First-principles data

| Crystal | Symmetry | System | Method | Remark | Result |
|---|---|---|---|---|---|
| C8H12Br2O | P-1, triclinic | - | r2SCAN+rVV10 | - | bulk over shear modulus 2.04; longitudinal sound speed 3.04 km/s; transverse sound speed 1.66 km/s; mean sound speed 1.85 km/s; Debye temperature 261 K; minimum lattice thermal conductivity 0.79 W/(m K) |
| Na2CaPd2O6 | C2/m, monoclinic | - | DFT-r2SCAN | - | electron mass (along b) 1.9 m_e; electron mass (at 15° from a) 2.0 m_e; electron mass (at 15° from the normal to the ab plane) 4.3 m_e |
| CaZr2TeO8 | Cmmm, orthorhombic | 300 K | DFT-r2SCAN | - | lattice thermal conductivity (a) 12 W/(m K); lattice thermal conductivity (b) 8.7 W/(m K); lattice thermal conductivity (c) 10 W/(m K) |
| CuAu(101)/ZnTiO3(10−14) (ilmenite structure) | - | - | r2SCAN+rVV10 | this method failed a lab check: a work of adhesion's change between two substrates | work of separation 0.87 J/m²; work of adhesion (at most twice the metal's surface energy) 0.87 J/m²; contact angle 112 degrees |
| C15H18O5S2 | Cc, monoclinic | - | r2SCAN+rVV10 | - | electrons per atom (filled shells, S 3p) 1.7; band centre from the valence band top (filled shells, S 3p) -6.56 eV |
| Hf2Pd9Pt | P4/mmm, tetragonal | - | DFT-r2SCAN | - | field gradient's asymmetry (Hf) 0.00 |
| zabuyelite (dilithium carbonate) | C2/c, monoclinic | free holes | r2SCAN + spin-orbit coupling | The holes are so heavy that they may hop rather than move in bands, which the calculation assumes | Seebeck coefficient at 600 K (doping 1e+18 per cm³) 863 μV/K; Seebeck coefficient at 600 K (doping 1e+19 per cm³) 664 μV/K; Seebeck coefficient at 600 K (doping 1e+20 per cm³) 466 μV/K; Seebeck coefficient at 600 K (doping 1e+21 per cm³) 266 μV/K |
| SrRhCuSb2 | P4/nmm, tetragonal | - | DFT-r2SCAN | - | absorption of a small sphere in water (400 to 700 nm) 22 μm²/μm³; absorption of a small sphere in water (700 to 1350 nm) 9.3 μm²/μm³ |
| CaBi6S4 | P-3m1, trigonal | - | DFT-r2SCAN | - | volume 30.3 Å³ per atom |
| RhAl2In | I-4m2, tetragonal | - | PBEsol+DMFT | - | largest lasting moment of a d shell in the paramagnet 0.075 μB; largest instantaneous moment of a d shell 1.133 μB; mass enhancement of the quasiparticles 1.057 |
| InNbF6 | Fm-3m, cubic | - | DFT-r2SCAN | - | field gradient Vzz (In) 0.00 ×10²¹ V/m²; field gradient Vzz (Nb) 0.00 ×10²¹ V/m²; field gradient Vzz (F) 4.39 ×10²¹ V/m²; field gradient's asymmetry (F) 0.00 |
| CaAgBiSe3 | P21/m, monoclinic | - | r2SCAN+rVV10 | - | field gradient Vzz (Bi) -12.1 ×10²¹ V/m²; field gradient's asymmetry (Bi) 0.29; quadrupole coupling size (Bi) 124 MHz; highest NQR line (Bi) 20.5 MHz |
| Zn4FeSe5 | Cm, monoclinic | - | DFT-r2SCAN | - | energy above hull 33 meV/atom; cohesive energy 3.05 eV/atom; density 5.19 g/cm³ |
| PbTi3O7 | P21/m, monoclinic | - | evGW0@PBEsol | - | median energy of the optical transitions 8.810 eV |
| RbBa2IO6 | R-3, rhombohedral | - | DFT-r2SCAN | - | energy above hull 27 meV/atom; cohesive energy 4.20 eV/atom; density 5.61 g/cm³; formation energy with spin-orbit coupling -1.879 eV/atom |
| VAt2Cl | Cmcm, orthorhombic | - | r2SCAN+rVV10 | - | nearest neighbours (V–Cl) 2.37 Å; nearest neighbours (V–At) 2.85 Å |